Simulation summary

HSE06+D3 predicts that Tl2ZnSe2 (P-4m2) has a magnetic moment of 0.00 μB per formula unit.